Simulation summary

Crystal  Symmetry  Theory  Unit-cell volume [Å³]  Number of atoms in the cell  Volume per atom [Å³]
RbMg2AlSe4  I-42m, no. 121  r2SCAN  437.6  16  27.35